First-principles data

* monoclinic Ag2MgCl5 (C2/m): r²SCAN+rVV10 formation energy -1.17 eV per atom
* cubic Na10YbSn12 (I-43m): r2SCAN formation energy -0.33 eV per atom
* TiCoPtGa (I-4m2): r2SCAN formation energy -0.66 eV per atom
* tetragonal KInSe2 (I-42d): HSE06 formation energy -1.01 eV per atom